With r2SCAN, we obtain for Zr3Co2Al5 intermetallic (P4/mbm) a ħω_p of 2.18 eV, a square root of the mean-square Fermi velocity of 2.49 ×10⁵ m/s, a resistivity–mean free path product (ρλ) of 28.2 ×10⁻¹⁶ Ω m², a minimum plasma frequency of 1.83 eV, a maximum plasma frequency of 2.74 eV and a ρλ along the most favorable axis of 19.1 ×10⁻¹⁶ Ω m².
Calculations on nitrogen incorporated on the oxygen sublattice in Ca2ClO4V (Pbcm) (site 8e at 0.46 0.23 0.62) with HSE06 (remark: further charges may be stable) yield a (3+/2+) defect level above the top of the valence band of 0.57 eV, a (3+/2+) defect level below the bottom of the conduction band of 4.36 eV, a (2+/+) defect level above the top of the valence band of 0.86 eV, a (2+/+) defect level below the bottom of the conduction band of 4.07 eV, a (+/−) defect level above the top of the valence band of 1.89 eV and a (+/−) defect level below the bottom of the conduction band of 3.04 eV.